Task: estimate the DFT (r2SCAN) result for MgPd₂Au₅ (space group Pbam).
Answer: average Bader volume per Mg atom 5.5 Å3, average Bader volume per Pd atom 16.8 Å3 and average Bader volume per Au atom 18.9 Å3

Task: estimate the DFT (r2SCAN) result for Ni₄RuGa₅ (space group P4/mmm).
Answer: average Bader volume per Ni atom 12.2 Å3, average Bader volume per Ru atom 15.8 Å3 and average Bader volume per Ga atom 11.7 Å3

Task: estimate the DFT (r2SCAN) result for UWB4 (space group Pbam).
Answer: average Bader volume per U atom 17.1 Å3, average Bader volume per W atom 13.2 Å3 and average Bader volume per B atom 8.3 Å3

Task: estimate the DFT (r2SCAN) result for Sr₂AgSn₅ (space group I4mm).
Answer: average Bader volume per Sr atom 20.7 Å3, average Bader volume per Ag atom 29.6 Å3 and average Bader volume per Sn atom 33.5 Å3

Q: What does DFT (r2SCAN) give for Co₃Ir (space group P6₃/mmc)?
A: The average Bader volume per Co atom is 10.1 Å3 and the average Bader volume per Ir atom is 16.8 Å3.

Q: What does r2SCAN+rVV10 give for Ta₃Br₇ (space group Cmce)?
A: The average Bader volume per Ta atom is 14.8 Å3 and the average Bader volume per Br atom is 31.2 Å3.

Task: estimate the DFT (r2SCAN) result for La₆IrPd₃ (space group P2₁/c).
Answer: average Bader volume per La atom 27.4 Å3, average Bader volume per Ir atom 34.1 Å3 and average Bader volume per Pd atom 35.0 Å3

Task: estimate the DFT (r2SCAN) result for Eu₃MnAlS₇ (space group P6₃).
Answer: average Bader volume per Eu atom 18.7 Å3, average Bader volume per Mn atom 9.7 Å3, average Bader volume per Al atom 4.9 Å3 and average Bader volume per S atom 28.5 Å3